Calculated properties

At the GFN1-xTB (tight binding) level, BN (boron nitride) (space group Fmm2) shows a cell volume V of 74.29 Å³, a number of atoms in the cell of 8 and a volume per atom of 9.286 Å³.
At the MACE-MPA-0 (machine-learned potential) level, In₅AlSb₃As₃ (space group P3m1) shows a cell volume V of 381.9 Å³ and a number of formula units Z of 1.
According to DFT (r2SCAN), CuPt-type GaAs₀.₅Sb₀.₅ has a cell volume V (hexagonal axes, 12 atoms) of 309.5 Å³.
According to rev-vdW-DF2, pyrite-type MgSe₂ (space group Pa-3) has a cell volume V (12 atoms) of 270.2 Å³.
At the DFT (r2SCAN) level, CoNiAs (space group Amm2) shows a cell volume V of 219.6 Å³ and a number of atoms in the cell of 18.
According to PET-OMat-S (machine-learned potential), Co₆IrNi (space group P-6m2) has a cell volume V (Z = 1) of 91.06 Å³.
According to SevenNet-l3i5 (machine-learned potential), Zr₄Te₃Se (space group I4mm) has a cell volume V of 421.9 Å³, a number of formula units Z of 2 and a volume per atom of 26.37 Å³.
At the r²SCAN+U level, NiRuTaO₆ (space group Pmn2₁) shows a cell volume V of 393.1 Å³ and a number of formula units Z of 4.
According to DFT (PBEsol), Ni3Si (space group Pm-3m) has a cell volume V (4 atoms) of 41.48 Å³ and a volume per atom of 10.37 Å³.
At the HSE12s level, BaRu₂AsP (space group I4mm) shows a cell volume V of 202.5 Å³ and a number of atoms in the cell of 10.
According to rVV10, ScNbPb₂F₆ (space group Amm2) has a cell volume V (Z = 2) of 330.3 Å³ and a volume per atom of 16.52 Å³.
At the SevenNet-0 (machine-learned potential) level, Rb2TeO4 (space group I4/mmm) shows a cell volume V (14 atoms) of 240.7 Å³.
At the DFT (PBEsol) level, SnGe₅Pb₂ (space group R3m) shows a cell volume V (hexagonal axes) of 673.9 Å³ and a number of formula units Z of 3.
According to HSE03, Ta2Co (space group I4/mcm) has a cell volume V (Z = 4) of 183.1 Å³.
According to PBE+U, Na8MnO6 (space group P63cm) has a cell volume V of 448.5 Å³ and a number of atoms in the cell of 30.
According to r²SCAN+rVV10, NaGeBr3 (space group R3c) has a cell volume V (hexagonal axes) of 888.0 Å³ and a number of atoms in the cell of 30.
According to r²SCAN+rVV10, SnSe₂ (tin diselenide) (space group I-42d) has a cell volume V (Z = 4) of 365.6 Å³.
According to MACE-MPA-0 (machine-learned potential), Hg4Zn2S3Se3 (space group P3m1) has a cell volume V (12 atoms) of 318.0 Å³.
At the rev-vdW-DF2 level, NaCl-type lithium iodide shows a cell volume V (8 atoms) of 217.0 Å³.
According to DFT (PBEsol), In₃P₂N (space group I-4m2) has a cell volume V of 260.0 Å³ and a number of formula units Z of 2.
According to DFT (r2SCAN), CuPt₂AgAl₄ (space group Pmmm) has a cell volume V of 115.7 Å³, a number of formula units Z of 1 and a volume per atom of 14.46 Å³.
At the DFT (r2SCAN) level, Sr₂LaTaO₆ (space group C2/m) shows a cell volume V (Z = 2) of 303.6 Å³.
At the DFT (r2SCAN) level, BaLa₂Hg₄ (space group Immm) shows a cell volume V (Z = 2) of 432.3 Å³ and a volume per atom of 30.88 Å³.
According to revPBE, LaAu₂Ge₂ (space group I4/mmm) has a cell volume V (Z = 2) of 218.5 Å³.
According to r²SCAN+SOC, ZrVC (space group C2/m) has a cell volume V of 167.6 Å³ and a number of atoms in the cell of 12.
At the DFT (PBE) level, AgVO₃ (silver metavanadate) (space group Cmme) shows a cell volume V (20 atoms) of 448.4 Å³ and a volume per atom of 22.42 Å³.
At the DFT (r2SCAN) level, BaSr₃Ag₄As₂Sb₂ (space group Cm) shows a cell volume V of 662.6 Å³ and a number of formula units Z of 2.
At the DFT (PBEsol) level, Ag₃AuIn₄O₈ (space group R-3m) shows a cell volume V (hexagonal axes, Z = 3) of 702.4 Å³.
At the TM level, HfGe (space group P6₃/mmc) shows a cell volume V (4 atoms) of 80.59 Å³ and a volume per atom of 20.15 Å³.
At the GAM level, PbSnTe2 (space group P4/mmm) shows a cell volume V of 150.3 Å³ and a number of formula units Z of 1.
At the r²SCAN+U level, La₂TbTiO₆ (space group P2₁/c) shows a cell volume V (Z = 2) of 282.8 Å³ and a volume per atom of 14.14 Å³.
At the BEEF-vdW level, TaMo2S5Se (space group P3m1) shows a cell volume V (9 atoms) of 184.0 Å³.